Computed values

amorphous indium-oxygen (40 at.% In and 60 at.% O), Pt_In by HSE06 hybrid DFT (remark: this method failed its lab check; a learned potential made the glass; only 2 of 6 sites gave a value) -> standard deviation over sites of the transition level above valence band (-1/-2) 0.27 eV, standard deviation over sites of the transition level above valence band (-2/-3) 0.22 eV, standard deviation over sites of the transition level above valence band (-1/-3) 0.25 eV
amorphous TeO2, F on O's site by HSE06 hybrid DFT (remark: this method failed its lab check; a learned potential made the glass; the carrier often lies away from the defect) -> standard deviation over sites of the transition level above valence band (0/-1) 0.17 eV, standard deviation over sites of the transition level above valence band (+1/-1) 0.11 eV
amorphous titanium-oxygen (33.3 at.% Ti and 66.7 at.% O), Cr_Ti by HSE06 hybrid DFT (remark: this method failed its lab check; a learned potential made the glass) -> standard deviation over sites of the transition level above valence band (+1/0) 0.17 eV, standard deviation over sites of the transition level above valence band (0/-1) 0.25 eV, standard deviation over sites of the transition level above valence band (+1/-1) 0.11 eV